First-principles data

HfIrCoAl [F-43m] was studied in PBEsol, where its formation energy equals -0.77 eV per atom. MnAl₂PbO₆ [R3] was studied in GAM (remark: not the ground state), where its formation energy equals -1.61 eV per atom. Ca₄Sc₆O₁₃ [I-43m] was studied in r2SCAN, where its formation energy equals -3.39 eV per atom. Within HSE06, SrGa₆ [Pm-3m] (remark: doubtful: it includes the strain energy of another functional's geometry) is found to have a formation energy of 0.03 eV per atom. Mn₆Co₅Ge [P3m1] was studied in r2SCAN, where its formation energy equals -0.18 eV per atom. Within r2SCAN, LiB₃O₅ [P2₁] is found to have a formation energy of -2.51 eV per atom. Experimentally, LiB3O5 (orthorhombic, Pna21) has a formation enthalpy of -2335.9 kJ/mol, or -2.69 eV/atom (298 K). Egyptian blue (CaCuSi₄O₁₀) was studied in r2SCAN, where its formation energy equals -2.81 eV per atom. TiTa2Al4 [I4/mmm] was studied in HSE06, where its formation energy equals -0.28 eV per atom. Within r2SCAN+rVV10, Au5SbS4 [P1] is found to have a formation energy of -0.05 eV per atom. Within r2SCAN, ScIr5Ga4 [P4/mmm] is found to have a formation energy of -0.59 eV per atom. KH₃Se₂O₆ [Pbcn] was studied in vdW-DF2, where its formation energy equals -1.07 eV per atom. Measurements on it find a formation enthalpy of -1329.1 kJ/mol (polycrystal, 298.15 K, solution calorimetry). LaAgAu3 [Imm2] was studied in mBEEF, where its formation energy equals -0.60 eV per atom. Within PBEsol, Hf₃Ti₂GeB₈ [P-6m2] is found to have a formation energy of -1.02 eV per atom. Zr₂Zn₃Ga [Fmmm] was studied in MACE-MPA-0 (machine-learned potential), where its formation energy equals -0.40 eV per atom. Within r2SCAN+rVV10, TbSeBr [Pmmn] is found to have a formation energy of -2.17 eV per atom. Ca₃Ag₆In₅ [Immm] was studied in r2SCAN, where its formation energy equals -0.34 eV per atom. Within r2SCAN, La₂CuAu [Pmn2₁] is found to have a formation energy of -0.52 eV per atom. NiAs-type CoSb was studied in LDA, where its formation energy equals -0.27 eV per atom. In the lab, CoSb (P63/mmc) shows a formation enthalpy of -41.8 kJ/mol (hexagonal, 298 K). C₄H₂N₂O₄ [P2₁2₁2₁] was studied in r2SCAN+rVV10, where its formation energy equals -0.64 eV per atom. Within vdW-DF-cx, SrMgGa₄ [P6/mmm] (remark: doubtful: it includes the strain energy of another functional's geometry) is found to have a formation energy of -0.38 eV per atom. Within r2SCAN, Mg₃CdO₄ [R-3m] is found to have a formation energy of -2.55 eV per atom. Rb₂NaCe₃S₆ [C2/m] was studied in SOGGA11, where its formation energy equals -1.41 eV per atom. AgPbF₄ [I4/mcm] was studied in r2SCAN, where its formation energy equals -1.96 eV per atom. SnPt₃S₈ [C2/m] was studied in HSE06 (remark: doubtful: it includes the strain energy of another functional's geometry), where its formation energy equals -0.43 eV per atom.